Simulation summary

- V₂Ni₃Ge in P6₃/mmc, No. 194: r²SCAN + spin-orbit coupling orbital moments (spins along a, V) -0.007 μB, orbital moments (spins along a, Ni) 0.015 μB
- Ba₂Ir₃O₈ in C2/m, No. 12, (001) plane strained biaxially by +1.2%: r2SCAN volume 15.4 Å³/atom
- SrSn₂Cl₆·5H₂O in C2/c, No. 15: r²SCAN+rVV10 mean phonon frequency (Sr) 125 cm-1, mean phonon frequency (Sn) 87 cm-1, mean phonon frequency (O) 373 cm-1, mean phonon frequency (H) 1638 cm-1, mean phonon frequency (Cl) 138 cm-1
- Zr3RhAl3 in Cmcm: r2SCAN mean Bader charge (Zr) 1.17 e, mean Bader charge (Rh) -2.77 e, mean Bader charge (Al) -0.25 e
- ZrNi₆Zn₆ in Immm, No. 71: r2SCAN colour CIELAB (L*) 83, colour CIELAB (a*) 1, colour CIELAB (b*) 6, colour CIELAB (C*) 6
- Ca₃PtO₄ in I4/mmm, No. 139: r2SCAN mean electron effective mass 0.83 m_e
- Ti₁₀Sn₆Sb in P-31m, No. 162, Sb-121 Moessbauer spectrometry: r2SCAN isomer shift against InSb (Sb) 1.16 mm/s, quadrupole coupling (Sb) 2.26 mm/s, field gradient Vzz (Sb) -5.16 ×10²¹ V/m², field gradient's asymmetry (Sb) 0.00
- Cs₃InO₃ in P2₁/c, No. 14, absolute temperature 300 K: r²SCAN+rVV10 cubic forces at classical thermal displacements percent of harmonic 24, four phonon percent of heat carrying phonons scattering 13, tunnelling percent of conductivity 36
- SnGe2Te3 in P3m1, temperature: 900, bands: hse06, carriers: electrons, doping: 19: strained cells' stresses (r²SCAN+rVV10) longitudinal modulus, as AMSET was given it 71 GPa
- EuSi₂ in I4₁/amd, No. 141, (112) facet, Si-terminated, with Eu beneath: r2SCAN outer atoms move out from slab middle (Si) -0.02 Å
- SrAu₂S₂ in I4₁/amd, No. 141: HSE06 theoretical least direct gap 2.42 eV, theoretical band gap with spin-orbit coupling 2.15 eV, theoretical least direct gap with spin-orbit coupling 2.15 eV
- Ti₃Ta₃Pt₂ in Pmm2, No. 25: r2SCAN log moment slope with log volume 6.56, hydrostatic bulk modulus 206 GPa
- amorphous Si37Ge27Te36: r²SCAN+rVV10 (remark: a learned potential made the glass; this method failed its lab check; its conductivities tend to be low) Allen-Feldman thermal conductivity (100 K) 0.149 W/(m K), Allen-Feldman thermal conductivity (150 K) 0.161 W/(m K), Allen-Feldman thermal conductivity (200 K) 0.167 W/(m K), Allen-Feldman thermal conductivity (250 K) 0.170 W/(m K), Allen-Feldman thermal conductivity (400 K) 0.174 W/(m K), Allen-Feldman thermal conductivity (500 K) 0.175 W/(m K)
- La₂Ni₄ZnGe₃ in P-4m2, No. 115: r2SCAN nearest neighbours (Ni–Ge) 2.42 Å, nearest neighbours (Ni–Zn) 2.43 Å, nearest neighbours (La–Ni) 3.18 Å
- La₇RuBr₁₂ in R-3, No. 148: r²SCAN+rVV10 nearest neighbours (La–Ru) 2.82 Å, nearest neighbours (La–Br) 3.04 Å
- orthorhombic GeS₂: r²SCAN+rVV10 mean electron effective mass 1.90 m_e